DFT results

- LaMoO5 (P21/c): r²SCAN elastic constant C11 81.6 GPa, elastic constant C12 58.1 GPa, elastic constant C13 34.7 GPa, elastic constant C22 101 GPa, elastic constant C23 19.6 GPa, elastic constant C33 86.4 GPa
- MgPt2Si2 (C2/m): r²SCAN elastic constant C46 -13.2 GPa
- C7H5AgN2 (P21/c): r2SCAN+rVV10 elastic constant C44 10.3 GPa, elastic constant C55 18.5 GPa, elastic constant C66 12.8 GPa, elastic constant C15 7.1 GPa, elastic constant C25 0.8 GPa, elastic constant C35 32.1 GPa
- LaRh2As2 (C2/m): r²SCAN elastic constant C11 243 GPa, elastic constant C12 93.9 GPa, elastic constant C13 79.6 GPa, elastic constant C22 157 GPa, elastic constant C23 47.7 GPa, elastic constant C33 121 GPa
- Zn2In3Ga4 (P-1): r²SCAN elastic constant C24 -6.8 GPa, elastic constant C25 0.0 GPa, elastic constant C26 0.5 GPa, elastic constant C34 -2.6 GPa, elastic constant C35 0.1 GPa, elastic constant C36 0.0 GPa
- ferroelectric lithium tantalate: r²SCAN elastic constant C11 241 GPa, elastic constant C12 53.4 GPa, elastic constant C13 84.5 GPa, elastic constant C33 284 GPa, elastic constant C44 95.3 GPa, elastic constant C14 -7.5 GPa; vs experiment: C11 = 229.8 GPa (single crystal, 298 K, constant field), C12 = 47 GPa (single crystal, 298 K), C13 = 81.1 GPa (single crystal, 298 K, constant electric field), C33 = 282.7 GPa (trigonal, single crystal, 293 K, ultrasonic), C44 = 96.8 GPa (single crystal, 298 K)
- LaYCo (Cm): r²SCAN elastic constant C11 49.2 GPa, elastic constant C12 25.0 GPa, elastic constant C13 27.6 GPa, elastic constant C22 72.5 GPa, elastic constant C23 21.2 GPa, elastic constant C33 79.1 GPa
- La2Ga3Ge2 (C2/m): r²SCAN elastic constant C11 109 GPa, elastic constant C12 51.7 GPa, elastic constant C13 43.4 GPa, elastic constant C22 118 GPa, elastic constant C23 48.2 GPa, elastic constant C33 120 GPa
- Gd2Mo2O7 (I41/a): r2SCAN+U elastic constant C11 311 GPa, elastic constant C12 142 GPa, elastic constant C13 132 GPa, elastic constant C33 311 GPa, elastic constant C44 88.2 GPa, elastic constant C66 95.6 GPa
- orthorhombic europium trifluoride: r²SCAN elastic constant C44 49.4 GPa, elastic constant C55 59.8 GPa, elastic constant C66 51.8 GPa
- Hf4RhAu (P4/mmm): r²SCAN elastic constant C11 233 GPa, elastic constant C12 105 GPa, elastic constant C13 120 GPa, elastic constant C33 195 GPa, elastic constant C44 80.5 GPa, elastic constant C66 59.7 GPa
- SrCo(CO3)2 (P-1): r2SCAN+U elastic constant C24 18.0 GPa, elastic constant C25 -13.6 GPa, elastic constant C26 1.2 GPa, elastic constant C34 -0.2 GPa, elastic constant C35 0.0 GPa, elastic constant C36 0.2 GPa